Calculated properties

Compound; Space group; observed; Functional; Remark; Result
TaNbSe3; Ama2; -; r²SCAN+rVV10; -; electronic density of states N(EF) with SO coupling 0.23 per eV per atom
Cd2TeSe; P-4m2; -; r2SCAN; -; "rms displacement of Se along one axis at 0 K 4.6 pm; rms displacement of Se along one axis at 300 K 12.8 pm; rms displacement of Cd along one axis at 0 K 4.8 pm; rms displacement of Cd along one axis at 300 K 14.9 pm; rms displacement of Te along one axis at 0 K 4.2 pm; rms displacement of Te along one axis at 300 K 12.9 pm"
tetragonal KSbF6 (potassium hexafluoroantimonate); #132; KSbF6 (cubic, Ia-3): density 3.457 g/cm³; r2SCAN; -; ρ_calc 3.44 g cm⁻³
triclinic CsSb2S4(10-1); #2; -; r²SCAN+rVV10; -; E_vac − E_VBM 4.26 eV
K3CeU3S8; R-3m; -; r²SCAN+rVV10; -; cell volume per atom 28.5 Å³ per atom
triclinic C12H18Dy2N2NiO20; #2; -; r²SCAN+U+rVV10; -; "density of states effective mass for electrons 16 mₑ; NC (300 K) 1.7e+21 cm^-3; energy separation to the next conduction band of the same spin 0.32 eV; separation between Ec↑ and Ec↓ 0.00 eV; effective mass of holes 11 mₑ; valence band DOS mass 7.1 mₑ"
tetragonal MgIr4Zn8; #139; -; r2SCAN; -; "shear modulus G 56.3 GPa; Young's modulus E 148 GPa; ν 0.32; ρ_calc 10.9 g cm⁻³; K 135 GPa; universal anisotropy 3.4"
tetragonal RbMgBrCl2; #123; -; r²SCAN+rVV10; -; "effective mass of holes in the a–b plane 2.9 mₑ; hole effective mass along [001] 0.84 mₑ"
bilayer ScCl3; -; -; r²SCAN+rVV10; this method failed a lab check: normal stiffness; interfacial normal stiffness 41.6 GPa/nm
tetragonal VCr4Ir5; #123; -; r2SCAN; -; g(EF) 1.13 per eV per atom
PtAu2; P-3m1; -; r2SCAN; -; "5d-projected local density of states at the Fermi level per eV per platinum atom 0.71; 5d-projected local density of states at the Fermi level per eV per gold atom 0.086"
C18H18ClNOS; P-1; -; r²SCAN+rVV10; -; "electron effective mass at 4° from the a axis 4.8 mₑ; electron effective mass at 9° from the normal to the ac plane 16 mₑ"
tetragonal BaNd2ZnO5; #140; static permittivity 22.6 (ceramic, microwave frequency); PBEsol; -; static dielectric constant κ 26.2
tetragonal Mn6FeIr; #123; -; r2SCAN; -; "ε2 at 3 eV excluding the intraband (Drude) term 20; ε2 at 5 eV excluding the intraband (Drude) term 8.7"
MgNbFe4; F-43m; -; r2SCAN; -; "shear modulus G 88.0 GPa; Young's modulus E 219 GPa; ν 0.25; ρ_calc 6.98 g cm⁻³; K 144 GPa; universal anisotropy 0.17"
orthorhombic Cs5Rb2OCl; #36; -; r²SCAN+rVV10; -; "2p-projected local density of states at the Fermi level per eV per oxygen atom 0.039; 3p-projected local density of states at the Fermi level per eV per chlorine atom 0.025"